{"compound": "(100) Rh5In4Al surface", "space_group": "C2/m", "method": "r²SCAN+rVV10", "specific surface energy [J/m2]": 1.7}